Computed values

SrInBi2 (P4/mmm, #123)
functional: the RPA on the bulk modulus (on r2SCAN's orbitals)
B0 (RPA): 42.9 GPa

W2B (I4/mcm)
functional: the RPA on the bulk modulus (on r2SCAN's orbitals)
B0 (RPA): 343 GPa